Compound  Space group  Case  Method  Result
MgCu3As4O14  P1  element: Cu  harmonic phonons (r2SCAN+U, with PBEsol+U's Born charges)  ratio of the lowest phonon gap's upper edge to its lower (1 if there is no gap) by r2SCAN+U 1.38; zero-point energy by r2SCAN+U 74.2 meV per atom; vibrational entropy at 298 K by r2SCAN+U 438 J/(mol K); harmonic heat capacity at 298 K by r2SCAN+U 398 J/(mol K); mean frequency of Cu's vibrations by r2SCAN+U 193 cm⁻¹; mean force constant of Cu by r2SCAN+U 190.2 N/m
Ga2Sr3Si  Pnma  -  r²SCAN  energy above hull 83 meV/atom; cohesive energy 3.07 eV/atom; states at Fermi level 0.59 per eV per atom; unenhanced Sommerfeld coefficient 8.40 mJ/(mol K²); density 3.91 g/cm³